r²SCAN run on MgLu3Rh3Cu2 [Amm2], +0.8% biaxial strain in the (001) plane finished: atomic volume = 18.0 A^3/atom